Computed values

Compound & Space group & System & Method & Result \\
\hline
K2PoF6 & P-31m, #162 & - & harmonic phonons in HSE06 (as a correction to r2SCAN's) & ratio of the lowest phonon gap's upper edge to its lower (1 if there is no gap) by HSE06 1.47; zero-point energy by HSE06 34.6 meV per atom; vibrational entropy at 298 K by HSE06 315.9 J/(mol K); harmonic heat capacity at 298 K by HSE06 205.2 J/(mol K) \\
La2AcNpO8 & C2/c, #15 & element: Np & harmonic phonons in HSE06 (as a correction to r2SCAN's) & ratio of the lowest phonon gap's upper edge to its lower (1 if there is no gap) by HSE06 1.07; zero-point energy by HSE06 53.4 meV per atom; vibrational entropy at 298 K by HSE06 300 J/(mol K); harmonic heat capacity at 298 K by HSE06 248 J/(mol K); mean frequency of Np's vibrations by HSE06 191 cm⁻¹; mean force constant of Np by HSE06 916 N/m \\